{"formula": "tetragonal La5Fe2Ag", "sg": "#140", "xc": "DFT-r2SCAN", "energy above the hull (EAH) [meV/atom]": 123, "E_coh [eV per atom]": 3.93, "density of states at the Fermi level [per eV per atom]": 1.01, "unrenormalized Sommerfeld coefficient γ_0 [mJ/(mol K²)]": 19.04, "ρ [g cm⁻³]": 6.60}